DFT results

[r2SCAN+rVV10] AsAu2PZr (No. 25): total magnetic moment = 0.00 μB per formula unit
[WC] CoMnNiPt (No. 47) (remark: another spin order may be lower): total magnetic moment = 4.36 μB per formula unit